First-principles data

## W$_3$TaNaO$_{12}$ (C2/c)
DFT-HSE06 results
unit cell volume (Z = 4): 1092 Å³

## HfTi2Bi (P21/m)
DFT-PBEsol results
volume of the unit cell: 159.8 Å³
number of atoms in the cell: 8

## hcp niobium (P6$_3$/mmc)
DFT (LDA) results
unit cell volume (2 atoms): 35.29 Å³

## ZrI$_4$ (zirconium tetraiodide) (P2/c)
r2SCAN+D3(BJ) results
cell volume: 413.6 Å³
number of formula units Z: 2